Simulation summary

Within r2SCAN+rVV10 with HSE06 band edges, rhombohedral Bi₂GeTe₄(0001) covered by cubic Mg₂Sn(111) is found to have a VBO (Mg₂Sn − Bi₂GeTe₄) of 1.03 eV and a CBO (Mg₂Sn − Bi₂GeTe₄) of 0.731 eV.

trigonal AgScSe₂(101̄0) covered by tetragonal BaCu₂O₂(112) was studied in r2SCAN+rVV10 with HSE06 band edges, where its VBO (BaCu₂O₂ − AgScSe₂) equals -1.03 eV and its CBO (BaCu₂O₂ − AgScSe₂) equals 0.20 eV.

Within r2SCAN+rVV10 with HSE06 band edges, monoclinic Cu₂GeSe₃(010) covered by monoclinic Cu₂SnS₃(010) is found to have a VBO (Cu₂SnS₃ − Cu₂GeSe₃) of -0.168 eV and a CBO (Cu₂SnS₃ − Cu₂GeSe₃) of -0.0483 eV.

tetragonal TmOI(001) covered by cubic GaP(100) was studied in r2SCAN+rVV10 with HSE06 band edges (remark: 4f levels left out), where its VBO (GaP − TmOI) equals 1.78 eV and its CBO (GaP − TmOI) equals -0.0197 eV.

Within r2SCAN+rVV10 with HSE06 band edges, cubic BaO(100) covered by TiO₂(100) [P4₂/mnm] is found to have a VBO (TiO₂ − BaO) of -2.34 eV and a CBO (TiO₂ − BaO) of -2.19 eV.

rhombohedral KLuS₂(0001) covered by cubic CaO(100) was studied in r2SCAN+rVV10 with HSE06 band edges, where its VBO (CaO − KLuS₂) equals -2.55 eV and its CBO (CaO − KLuS₂) equals -0.52 eV.

Immm Rb2PtS2(011) on P-3m1 La2O3(0001) was studied in r2SCAN+rVV10 with HSE06 band edges, where its VBO (Rb₂PtS₂ − La₂O₃) equals 2.11 eV and its CBO (Rb₂PtS₂ − La₂O₃) equals -0.759 eV.

Within r2SCAN+rVV10 with HSE06 band edges, P63/mmc Al5C3N(0001) on I-42d SiO2(110) is found to have a VBO (Al₅C₃N − SiO₂) of 3.26 eV and a CBO (Al₅C₃N − SiO₂) of -2.27 eV.

tetragonal CdGeAs₂(101) covered by tetragonal CdSiAs₂(101), lattice match 2 was studied in r2SCAN+rVV10 (remark: not checked against measurements), where its VBO (CdSiAs₂ − CdGeAs₂) equals -0.25 eV and its CBO (CdSiAs₂ − CdGeAs₂) equals 0.75 eV.

Within r2SCAN+rVV10 with HSE06 band edges, trigonal Ge₂As₂Te₅(0001) covered by tetragonal K₂PtCl₄(100) is found to have a VBO (K₂PtCl₄ − Ge₂As₂Te₅) of -0.961 eV and a CBO (K₂PtCl₄ − Ge₂As₂Te₅) of 1.66 eV.

Within r2SCAN+rVV10 with HSE06 band edges, cubic RuGe(100) covered by tetragonal CaO₂(001) is found to have a VBO (CaO₂ − RuGe) of -1.65 eV and a CBO (CaO₂ − RuGe) of 2.91 eV.

orthorhombic BaAu₂P₄(011) covered by hexagonal GdInO₃(101̄0) was studied in r2SCAN+rVV10 with HSE06 band edges (remark: 4f levels left out), where its VBO (GdInO₃ − BaAu₂P₄) equals -2.73 eV and its CBO (GdInO₃ − BaAu₂P₄) equals 0.04 eV.

Within r2SCAN+rVV10 with HSE06 band edges, trigonal CaCd₂Sb₂(0001) covered by monoclinic Ta₂O₅(100) is found to have a VBO (Ta₂O₅ − CaCd₂Sb₂) of -4.72 eV and a CBO (Ta₂O₅ − CaCd₂Sb₂) of -0.62 eV.

Within r2SCAN+rVV10 with HSE06 band edges, P4/nmm CaHI(001) on Pna21 ZnCl2(010) is found to have a VBO (CaHI − ZnCl₂) of 2.40 eV and a CBO (CaHI − ZnCl₂) of 0.750 eV.

P42/mnm SnO2(101) on C2/c Ta2O5(100) was studied in r2SCAN+rVV10 with HSE06 band edges, where its VBO (SnO₂ − Ta₂O₅) equals -0.07 eV and its CBO (SnO₂ − Ta₂O₅) equals -1.91 eV.

cubic PbSe(110) covered by orthorhombic CaTiO₃(100) was studied in r2SCAN+rVV10 with HSE06 band edges, where its VBO (CaTiO₃ − PbSe) equals -3.13 eV.